Computed values

r²SCAN+rVV10 gives Ce$_{4}$MnBr$_{5}$ in C2/m a theoretical energy gap of 0.33 eV.
r2SCAN predicts that CuAlF$_{6}$ in R-3 has a Cu RMS displacement per axis at 0 K of 0.035 Å, an Al RMS displacement per axis at 0 K of 0.043 Å and a F RMS displacement per axis at 0 K of 0.058 Å.
r²SCAN+rVV10 predicts that amorphous Hf71Al29 oxynitride with 49% N (remark: a learned potential made the glass) has a k$_{min}$(300 K) in the Cahill-Pohl model of 1.0 W/mK, a Cahill-Pohl minimum thermal conductivity at high temperature of 1.1 W/mK, a longitudinal elastic wave speed of 5.30 km/s and a shear-wave velocity V$_{S}$ of 2.81 km/s.
r2SCAN predicts that Sc2CrPd9 in P4/mmm has a Fermi-level DOS projected onto Sc 3d orbitals (per eV per Sc atom) of 0.35, a Fermi-level DOS projected onto Cr 3d orbitals (per eV per Cr atom) of 1.51 and a Fermi-level DOS projected onto Pd 4d orbitals (per eV per Pd atom) of 0.63.
r²SCAN with HSE06 band edges gives F on O's site in Ruddlesden-Popper Ba2ZrO4 in I4/mmm (site 4e at 0 0 0.16, in the growth that favours it most) (remark: further charges may be stable) a ΔE$_{f}$(q = +1) with the Fermi energy at the VBM of -3.58 eV and a ΔE$_{f}$(q = 0) with the Fermi energy at the VBM of 1.01 eV.
r2SCAN gives Cu$_{2}$HgSnSe$_{2}$S$_{2}$ in Fmm2 (remark: may be too low, without LO-TO splitting) a phonon cutoff frequency of 322 cm⁻¹.
r2SCAN predicts that Ca$_{3}$(BO$_{3}$)$_{2}$ in Pnnm has a stiffness coefficient c$_{11}$ of 191 GPa, a stiffness coefficient c$_{12}$ of 69.1 GPa, a stiffness coefficient c$_{13}$ of 78.4 GPa, a stiffness coefficient c$_{22}$ of 167 GPa, a stiffness coefficient c$_{23}$ of 49.2 GPa and a stiffness coefficient c$_{33}$ of 173 GPa.
revTPSS gives Ga2BN3 in Imm2 (at 5 GPa) a m$_{h}$* (harmonic average over directions) of 0.468 mₑ.
r2SCAN predicts that Ti$_{3}$Si in P4$_{2}$/n has a shear modulus μ of 72 GPa and a Young's modulus of 183 GPa.
r2SCAN predicts that Sr2Ta2O7 in Cmc21 has a theoretical E$_{g}$ (nonpolar reference) of 3.48 eV.
r2SCAN gives AgAuIn$_{4}$ in P4/mmm a crystal density of 8.877 g/cm³, a mean distance to the closest neighbouring atom of 2.851 Å, a unit-cell parameter a of 4.659 Å, a length of lattice vector c of 6.586 Å and a mean distance d$_{avg}$ of the 8 nearest atoms from the Ag site of 2.855 Å.
r2SCAN predicts that Mn$_{2}$Fe$_{4}$Al$_{2}$C in P4/mmm has a DOS at the Fermi level of 0.66 per eV per atom.